DFT results

We ran rVV10 on defect chalcopyrite CdIn2Te4 (I-4) and found that its unit cell volume is 514.5 Å³, its number of formula units Z is 2 and its volume per atom is 36.75 Å³. When BiInS2 (C2/m) is calculated with GGA-PBEsol, the unit cell volume is 405.0 Å³ and the number of formula units Z is 4. When AuNb3Ta2 (Cmmm) is calculated with HSE, the unit cell volume (12 atoms) is 212.3 Å³. We ran vdW-DF2 on NdPO4 (P2_1/c) and found that its unit cell volume is 313.9 Å³ and its number of atoms in the cell is 24. When Zn3In (Pmm2) is calculated with GGA-PBE, the unit cell volume (Z = 1) is 75.97 Å³. When AuPdSr (Imma) is calculated with r²SCAN, the unit cell volume is 256.4 Å³, the number of atoms in the cell is 12 and the volume per atom is 21.37 Å³. When AlMgAsTe (Pca2_1) is calculated with r2SCAN+rVV10, the unit cell volume (Z = 4) is 438.2 Å³ and the volume per atom is 27.39 Å³. We ran MACE-MPA-0+D3(BJ) (machine-learned potential) on GaAlSb2 (P3m1) and found that its unit cell volume is 115.2 Å³ and its number of formula units Z is 1. When ScB2C2 (P4/mbm) is calculated with PET-OMAD-S (machine-learned potential), the unit cell volume is 88.73 Å³ and the number of atoms in the cell is 10. When Cd3Hg2Se5 (R3m) is calculated with r²SCAN, the unit cell volume (hexagonal axes) is 876.6 Å³ and the number of formula units Z is 3. We ran r²SCAN on Ti6Cd6TeO20 (P1) and found that its unit cell volume (Z = 1) is 380.8 Å³ and its volume per atom is 11.54 Å³. We ran r2SCAN+rVV10 on NbBa2O4 (I4/mmm) and found that its unit cell volume (14 atoms) is 223.0 Å³ and its volume per atom is 15.93 Å³. When Na2HAsO4 (P2_1) is calculated with r²SCAN, the unit cell volume is 197.9 Å³ and the number of atoms in the cell is 16. When InBi (C2/m) is calculated with GGA-PBEsol, the unit cell volume (Z = 2) is 115.9 Å³. When BaCdOSe (P63mc) is calculated with GGA-PBEsol, the unit cell volume is 197.4 Å³ and the number of atoms in the cell is 8. When PdPtGe (P63mc) is calculated with PET-OMAD-S (machine-learned potential), the unit cell volume (6 atoms) is 92.98 Å³. When Ti2SnGeO8 (P-1) is calculated with MACE-MPA-0 (machine-learned potential), the unit cell volume is 130.8 Å³, the number of atoms in the cell is 12 and the volume per atom is 10.90 Å³. When LaAs2 (Cmmm) is calculated with GGA-PBEsol, the unit cell volume (12 atoms) is 282.5 Å³. When NaAg2YCl6 (R-3) is calculated with HSE, the unit cell volume (hexagonal axes) is 807.7 Å³ and the number of atoms in the cell is 30. We ran r²SCAN on AgLi2PSeS3 (Cm) and found that its unit cell volume is 330.9 Å³ and its number of atoms in the cell is 16. When Na2TaNbO6 (Fm-3m) is calculated with MACE-MPA-0 (machine-learned potential), the unit cell volume is 510.1 Å³ and the number of formula units Z is 4. We ran SevenNet-0 (machine-learned potential) on Sc4C (Cmce) and found that its unit cell volume is 412.8 Å³ and its number of atoms in the cell is 20. We ran HSE on RhKS2 (C2/m) and found that its unit cell volume is 160.6 Å³, its number of formula units Z is 2 and its volume per atom is 20.07 Å³. When Zn7CdS5Se3 (P3m1) is calculated with r²SCAN, the unit cell volume is 342.2 Å³ and the number of formula units Z is 1.